Calculated properties

Task: estimate the r2SCAN meta-GGA result for Ga2 In3 Mg4 in C2/m.
Answer: Ga 4p orbital occupancy per atom 2.9 and band center ε_4p − E$_F$ of occupied Ga states -3.09 eV

Q: What does r2SCAN meta-GGA give for Ag5 Ga7 Sr1 in Imm2?
A: The Ag 4d orbital occupancy per atom is 9.8, the band center ε_4d − E$_F$ of occupied Ag states is -5.48 eV, the Ga 4s orbital occupancy per atom is 1.3, the band center ε_4s − E$_F$ of occupied Ga states is -6.09 eV, the Ga 4p orbital occupancy per atom is 2.3 and the band center ε_4p − E$_F$ of occupied Ga states is -3.55 eV.

Task: estimate the r2SCAN+rVV10 result for Nb1 Se2 Ta2 Te4 in P3m1.
Answer: Ta 5d orbital occupancy per atom 4.1, band center ε_5d − E$_F$ of occupied Ta states -2.37 eV, Nb 4d orbital occupancy per atom 4.0, band center ε_4d − E$_F$ of occupied Nb states -2.92 eV, Te 5s orbital occupancy per atom 1.8 and band center ε_5s − E$_F$ of occupied Te states -11.14 eV

Task: estimate the r2SCAN meta-GGA result for Cl2 I1 Na5 O4 in Amm2.
Answer: I 5p orbital occupancy per atom 2.3, occupied I 5p band centre relative to the VBM -5.18 eV, Cl 3p orbital occupancy per atom 5.8, occupied Cl 3p band centre relative to the VBM -1.99 eV, O 2p orbital occupancy per atom 5.1 and occupied O 2p band centre relative to the VBM -1.99 eV

Task: estimate the r2SCAN meta-GGA result for In4 Lu5 Ni2 in Pbam.
Answer: In 5s orbital occupancy per atom 1.1, band center ε_5s − E$_F$ of occupied In states -6.08 eV, In 5p orbital occupancy per atom 2.3 and band center ε_5p − E$_F$ of occupied In states -2.55 eV

Q: What does r2SCAN+rVV10 give for C8H16N2NiS2 in C2/c?
A: The N 2p orbital occupancy per atom is 3.1, the occupied N 2p band centre relative to the VBM is -6.38 eV, the H 1s orbital occupancy per atom is 0.7, the occupied H 1s band centre relative to the VBM is -6.50 eV, the Ni 3d orbital occupancy per atom is 8.7 and the occupied Ni 3d band centre relative to the VBM is -1.18 eV.

Task: estimate the r2SCAN meta-GGA result for Ba2 In1 Mg6 Zn1 in R$\bar{3}$m.
Answer: Ba 5p orbital occupancy per atom 6.0, band center ε_5p − E$_F$ of occupied Ba states -14.48 eV, Zn 3d orbital occupancy per atom 10, band center ε_3d − E$_F$ of occupied Zn states -7.61 eV, In 5s orbital occupancy per atom 1.7 and band center ε_5s − E$_F$ of occupied In states -5.62 eV

Q: What does r2SCAN meta-GGA give for MoMnFe in R-3m?
A: The Mo 4d orbital occupancy per atom is 5.4, the band center ε_4d − E$_F$ of occupied Mo states is -2.36 eV, the Mn 3d orbital occupancy per atom is 5.7, the band center ε_3d − E$_F$ of occupied Mn states is -2.83 eV, the Fe 3d orbital occupancy per atom is 6.8 and the band center ε_3d − E$_F$ of occupied Fe states is -2.61 eV.

Q: What does r2SCAN meta-GGA give for Au1 Nb6 Ru1 in Pm$\bar{3}$?
A: The Nb 4d orbital occupancy per atom is 4.2, the band center ε_4d − E$_F$ of occupied Nb states is -2.10 eV, the Ru 4d orbital occupancy per atom is 7.2, the band center ε_4d − E$_F$ of occupied Ru states is -2.68 eV, the Au 5d orbital occupancy per atom is 9.4 and the band center ε_5d − E$_F$ of occupied Au states is -5.76 eV.

Task: estimate the r2SCAN+rVV10 result for In2 Se3 Si1 in P$\bar{1}$.
Answer: In 5s orbital occupancy per atom 1.7, occupied In 5s band centre relative to the VBM -3.93 eV, In 5p orbital occupancy per atom 1.2, Si 3p orbital occupancy per atom 2.3, Se 4p orbital occupancy per atom 4.4 and occupied Se 4p band centre relative to the VBM -3.59 eV

Q: What does r2SCAN+rVV10 give for C13H20BrNO2 in P-1?
A: The N 2p orbital occupancy per atom is 2.5, the occupied N 2p band centre relative to the VBM is -6.27 eV, the Br 4p orbital occupancy per atom is 5.7 and the occupied Br 4p band centre relative to the VBM is -0.24 eV.

Task: estimate the r2SCAN meta-GGA result for Al1 C1 V3 in Pnma.
Answer: V 3d orbital occupancy per atom 3.9, band center ε_3d − E$_F$ of occupied V states -2.10 eV, Al 3p orbital occupancy per atom 2.5, band center ε_3p − E$_F$ of occupied Al states -3.36 eV, C 2p orbital occupancy per atom 3.3 and band center ε_2p − E$_F$ of occupied C states -4.62 eV

Task: estimate the r2SCAN meta-GGA result for As4 Ni3 Pd1 Ti1 Zr2 in Pm.
Answer: Zr 4d orbital occupancy per atom 3.2, band center ε_4d − E$_F$ of occupied Zr states -3.06 eV, Ti 3d orbital occupancy per atom 2.9, band center ε_3d − E$_F$ of occupied Ti states -2.14 eV, Ni 3d orbital occupancy per atom 8.9 and band center ε_3d − E$_F$ of occupied Ni states -2.17 eV

Q: What does r2SCAN meta-GGA give for ScZr2In3 in Cmmm?
A: The Sc 3d orbital occupancy per atom is 1.9, the band center ε_3d − E$_F$ of occupied Sc states is -1.54 eV, the Zr 4d orbital occupancy per atom is 3.1, the band center ε_4d − E$_F$ of occupied Zr states is -1.62 eV, the In 5s orbital occupancy per atom is 1.1 and the band center ε_5s − E$_F$ of occupied In states is -6.11 eV.

Q: What does r2SCAN meta-GGA give for K3NS2O6·H2O in P-1?
A: The K 3p orbital occupancy per atom is 6.0, the occupied K 3p band centre relative to the VBM is -11.59 eV, the N 2p orbital occupancy per atom is 4.3, the occupied N 2p band centre relative to the VBM is -2.75 eV, the H 1s orbital occupancy per atom is 0.4 and the occupied H 1s band centre relative to the VBM is -7.38 eV.

Q: What does r2SCAN meta-GGA give for Ga1 V1 Zr1 in Pnma?
A: The Ga 4p orbital occupancy per atom is 2.6 and the band center ε_4p − E$_F$ of occupied Ga states is -2.24 eV.

Task: estimate the r2SCAN meta-GGA result for Ni1 Si1 Sr1 in Pnma.
Answer: Ni 3d orbital occupancy per atom 9.0, band center ε_3d − E$_F$ of occupied Ni states -2.15 eV, Si 3p orbital occupancy per atom 3.6 and band center ε_3p − E$_F$ of occupied Si states -2.54 eV

Q: What does r2SCAN meta-GGA give for C2 In1 Te1 Ti4 in P$\bar{6}$m2?
A: The Ti 3d orbital occupancy per atom is 2.9, the band center ε_3d − E$_F$ of occupied Ti states is -2.45 eV, the In 5s orbital occupancy per atom is 1.2, the band center ε_5s − E$_F$ of occupied In states is -5.35 eV, the In 5p orbital occupancy per atom is 2.3 and the band center ε_5p − E$_F$ of occupied In states is -2.61 eV.

Task: estimate the r2SCAN+U result for Ba2NiTe3O12 in R-3m.
Answer: Te 5p orbital occupancy per atom 1.2, occupied Te 5p band centre relative to the VBM -6.24 eV, O 2p orbital occupancy per atom 5.1 and occupied O 2p band centre relative to the VBM -3.04 eV

Q: What does r2SCAN+rVV10 give for Rb2BaNpS4 in P2/m?
A: The Rb 4p orbital occupancy per atom is 6.0, the occupied Rb 4p band centre relative to the VBM is -10.81 eV, the Ba 5p orbital occupancy per atom is 6.0, the occupied Ba 5p band centre relative to the VBM is -12.00 eV, the Np 6d orbital occupancy per atom is 2.3 and the Np 5f orbital occupancy per atom is 3.9.

Q: What does r2SCAN meta-GGA give for Ba3SbO6 in P21/c?
A: The Ba 5p orbital occupancy per atom is 5.9, the band center ε_5p − E$_F$ of occupied Ba states is -10.57 eV, the Sb 5s orbital occupancy per atom is 0.7, the band center ε_5s − E$_F$ of occupied Sb states is -6.64 eV, the Sb 5p orbital occupancy per atom is 1.0 and the band center ε_5p − E$_F$ of occupied Sb states is -3.56 eV.

Task: estimate the r2SCAN meta-GGA result for Ag4 Cu3 in I4mm.
Answer: Cu 3d orbital occupancy per atom 9.8, band center ε_3d − E$_F$ of occupied Cu states -2.67 eV, Ag 4d orbital occupancy per atom 9.9 and band center ε_4d − E$_F$ of occupied Ag states -5.00 eV

Task: estimate the r2SCAN meta-GGA result for Mg4 N12 P6 Te1 in I$\bar{4}$3m.
Answer: Te 5p orbital occupancy per atom 5.4 and occupied Te 5p band centre relative to the VBM -0.34 eV

Task: estimate the r2SCAN meta-GGA result for K2LiBe2F7 in P-421m.
Answer: K 3p orbital occupancy per atom 6.0, occupied K 3p band centre relative to the VBM -8.88 eV, F 2p orbital occupancy per atom 5.7 and occupied F 2p band centre relative to the VBM -1.21 eV

Q: What does r2SCAN+rVV10 give for Cd1 Cl5 Sn1 Tl1 in C2/c?
A: The Tl 6s orbital occupancy per atom is 2.0, the occupied Tl 6s band centre relative to the VBM is -3.77 eV, the Tl 6p orbital occupancy per atom is 0.7, the Cd 4d orbital occupancy per atom is 10, the occupied Cd 4d band centre relative to the VBM is -8.04 eV and the Sn 5s orbital occupancy per atom is 2.0.

Q: What does r2SCAN meta-GGA give for Au3 Ca3 Cu1 in C2/m?
A: The Cu 3d orbital occupancy per atom is 9.9, the band center ε_3d − E$_F$ of occupied Cu states is -2.65 eV, the Au 5d orbital occupancy per atom is 9.8 and the band center ε_5d − E$_F$ of occupied Au states is -4.88 eV.

Q: What does r2SCAN+rVV10 give for Cl2 F4 Rb2 Te1 in I4/mmm?
A: The Rb 4p orbital occupancy per atom is 6.0, the occupied Rb 4p band centre relative to the VBM is -9.13 eV, the Te 5s orbital occupancy per atom is 1.8, the occupied Te 5s band centre relative to the VBM is -8.61 eV, the Te 5p orbital occupancy per atom is 1.6 and the occupied Te 5p band centre relative to the VBM is -5.72 eV.

Q: What does r2SCAN+rVV10 give for Cd4 Se1 Te3 in R3m?
A: The Se 4p orbital occupancy per atom is 5.2 and the occupied Se 4p band centre relative to the VBM is -2.45 eV.

Q: What does r2SCAN meta-GGA give for Ir2 Rh1 Te6 in C2/m?
A: The Te 5p orbital occupancy per atom is 4.0 and the band center ε_5p − E$_F$ of occupied Te states is -4.03 eV.

Task: estimate the r2SCAN+rVV10 result for As2 Ba1 Ge2 in P4$_2$mc.
Answer: Ba 5p orbital occupancy per atom 6.0, occupied Ba 5p band centre relative to the VBM -13.86 eV, Ge 4s orbital occupancy per atom 1.3, occupied Ge 4s band centre relative to the VBM -9.29 eV, Ge 4p orbital occupancy per atom 2.6 and As 4s orbital occupancy per atom 1.7

Task: estimate the r2SCAN meta-GGA result for Fe8 Ge1 Hf3 in R3m.
Answer: Hf 5d orbital occupancy per atom 3.2, band center ε_5d − E$_F$ of occupied Hf states -2.44 eV, Fe 3d orbital occupancy per atom 6.8, band center ε_3d − E$_F$ of occupied Fe states -2.41 eV, Ge 4s orbital occupancy per atom 1.5 and band center ε_4s − E$_F$ of occupied Ge states -9.21 eV

Q: What does r2SCAN meta-GGA give for Ga10 La2 Pt1 in I4/mmm?
A: The Ga 4s orbital occupancy per atom is 1.0, the band center ε_4s − E$_F$ of occupied Ga states is -6.97 eV, the Ga 4p orbital occupancy per atom is 2.1 and the band center ε_4p − E$_F$ of occupied Ga states is -3.78 eV.